Compound & Space group & Theory & Conventional cell volume (hexagonal axes, Z = 6) [Å³] \\
\hline
Li2 Mn1 O6 Te1 & R$\bar{3}$ & r2SCAN meta-GGA & 620.4 \\